[r2SCAN meta-GGA] calcium nickel rhodium boride (Ca2Ni2Rh3B4) (space group Fmmm): resistivity times mean free path along worst axis = 42.4 ×10⁻¹⁶ Ω m²
[r2SCAN+rVV10] Fm-3m AgBr(100) on P21/c Ca3WO6(001): work of separation = 1.00 J/m², shortest distance across = 2.22 Å, interface dipole = 1.73 eV
[r2SCAN + SOC] ordered Cd0.2Zn0.8Se (space group R3m), positive charge carriers (holes): Seebeck coefficient at 300 K (doping 1e+18 per cm³) = 437 μV/K, Seebeck coefficient at 300 K (doping 1e+19 per cm³) = 241 μV/K, Seebeck coefficient at 300 K (doping 1e+20 per cm³) = 78 μV/K, Seebeck coefficient at 300 K (doping 1e+21 per cm³) = 31 μV/K
[r2SCAN+U] Np3CmO8 (space group P-1): mean Bader basin volume (Np) = 15.3 Å³, mean Bader basin volume (Cm) = 16.4 Å³, mean Bader basin volume (O) = 12.3 Å³
[r2SCAN meta-GGA] copper gold silicide (CuAu4Si) (space group P-1): mean Bader charge (Cu) = 0.37 e, mean Bader charge (Au) = -0.32 e, mean Bader charge (Si) = 0.92 e
[r2SCAN meta-GGA] silver palladium fluoride (Ag3PdF8) (space group R-3m): interband ε2 (3 eV) = 1.7, interband ε2 (5 eV) = 2.6
[HSE06 + SOC] Bi2Ge3Se6 (space group R3m): undoped conductivity over relaxation time (a, 300 K) = 39 ×10¹⁸ per Ω m s, undoped conductivity over relaxation time (a, 600 K) = 40 ×10¹⁸ per Ω m s, undoped conductivity over relaxation time (a, 900 K) = 42 ×10¹⁸ per Ω m s
[r2SCAN meta-GGA] ordered Cd0.25Zn0.75Se (space group P-43m): field gradient's asymmetry (Se) = 0.00
[r2SCAN meta-GGA] uranium iron boride (UFe3B2) (space group P6/mmm) (remark: metallic, and in good metals electrons carry most of the heat): bulk over shear modulus = 2.09, longitudinal sound speed = 5.42 km/s, transverse sound speed = 2.93 km/s, mean sound speed = 3.27 km/s, Debye temperature = 439 K, minimum lattice thermal conductivity = 1.3 W/(m K)
[r2SCAN+rVV10] Tl5Se2I (space group I4/mcm): formation energy = -0.51 eV per atom [lab value: formation enthalpy -345.3 kJ/mol (298 K, EMF)]
[HSE06 + SOC] ordered AgGaTe0.5Se1.5 (space group C2): undoped carriers of each sign (900 K) = 5.9e+15 per cm³
[r2SCAN meta-GGA] cubic TiS2 (space group Fd-3m), +6.75% shear strain between [110] and [001]: lowest optical phonon at the zone centre (negative if imaginary) = -67.00 cm⁻¹